First-principles data

formula & symmetry & theory & result \\
\hline
VMnSi4 & C2/m & DFT (r2SCAN) & nearest-neighbour spacing d(Si–Si) 2.46 Å; nearest-neighbour bond length d(Mn–Si) 2.48 Å; nearest-neighbour bond length d(V–Si) 2.51 Å \\
VMoC & No. 156 & DFT (r2SCAN) & nearest-neighbour bond length d(V–C) 2.02 Å; nearest-neighbour bond length d(Mo–C) 2.11 Å \\